First-principles data

We ran r²SCAN on L12 FePd$_{3}$ (remark: doubtful) and found that its average Fermi velocity is 3.746 10⁵ m/s. We ran WC on β′-NbRu and found that its calculated E$_{gap}$ is 0.0 eV. We ran DFT-LDA on a neutral Cu vacancy (site 3 of 3) in Ti4Cu3Al (P4mm) (32-atom cell) and found that its DOS within ~0.4 eV of E$_{F}$ is 0.630 states/eV per atom. When AmAu4 (I4/mmm) is calculated with r²SCAN, the density of states at the Fermi level is 0.49 per eV per atom.